Compound  Functional  ΔE_hull [meV per atom]  Cohesive energy [eV per atom]  Theoretical density [g/cc]  measured
alpha-PbO2-type calcium chloride  r2SCAN+rVV10  8  4.41  2.26  CaCl2 (Pnnm): cohesive energy 291.5 kcal/mol, density 2.1 g/cm³ (298 K)